* BeSiP2 (I-42d), P on Si's site, in the growth that favours it most: r2SCAN with HSE06 band edges E_form at the VBM (q = +1) -0.48 eV, E_form at the VBM (q = 0) 1.32 eV